Computed values

DFT-r2SCAN predicts that MnNiAs6 (space group C2/m) has a magnitude of e²qQ/h at the Ni site of 6.46 MHz and a position of the highest-frequency peak in the nickel NQR spectrum of 3.26 MHz.
DFT-r2SCAN gives Hf2TaFe (space group P4/mmm) an imaginary part of the dielectric constant due to interband transitions at 0.5 eV of 66, an imaginary part of the dielectric constant due to interband transitions at 0.75 eV of 51, an imaginary part of the dielectric constant due to interband transitions at 1 eV of 35, an imaginary part of the dielectric constant due to interband transitions at 1.25 eV of 34, an imaginary part of the dielectric constant due to interband transitions at 1.5 eV of 29 and an imaginary part of the dielectric constant due to interband transitions at 2 eV of 20.
r²SCAN+rVV10 shifted to the HSE06 gap predicts that Br7In3Pa (space group Cm, no. 8) has a refractive index in the long-wavelength limit of 2.06, a clamped-ion dielectric permittivity ε(∞) of 4.22, a refractive index at 589 nm of 2.13, a long-wavelength Δn of 0.100, a Δn at 589 nm of 0.125 and an Abbe's number of 18.
r²SCAN+rVV10 predicts that Fm-3m Ir(111) on P-1 CaGe2O5(010) (remark: this method failed a lab check: work of separation) has an ideal work of separation (W_sep) of 1.04 J m⁻².
DFT-r2SCAN predicts that P4PrRh6(10-10) (space group P-6, no. 174) has a surface energy of 1.42 J m⁻².
evGW0@r²SCAN gives Bi2O6W (space group Aea2, no. 41) (-2.25% uniaxial strain along [010]) a calculated smallest direct gap of 3.686 eV.
DFT-r2SCAN predicts that CGaTiV (space group P-3m1, no. 164) has an elastic constant C11 of 346 GPa, an elastic constant C12 of 78.2 GPa, an elastic constant C13 of 89.5 GPa, an elastic constant C33 of 315 GPa, an elastic constant C44 of 132 GPa and an elastic constant C14 of -0.5 GPa.
r²SCAN + spin-orbit coupling predicts that Ge3Se2Te (space group P2_1/m, no. 11) (remark: The undoped crystal's own electrons and holes change the coefficient by 10 μV/K or more up to 10¹⁸ per cm³ at 300 K, up to 10¹⁹ at 600 K and up to 10²⁰ at 900 K, and the second set's often at heavier doping and lower temperature too. Those values, of which some even have their sign reversed, hang on the gap, and on giving electrons and holes the same relaxation time. r2SCAN usually makes a gap too narrow. HSE06 gives these bands a gap of 0.42 eV) has an undoped electrical conductivity over relaxation time at 300 K of 0.024 ×10¹⁸ per Ω m s, an undoped electrical conductivity over relaxation time at 600 K of 0.58 ×10¹⁸ per Ω m s and an undoped electrical conductivity over relaxation time at 900 K of 2.0 ×10¹⁸ per Ω m s.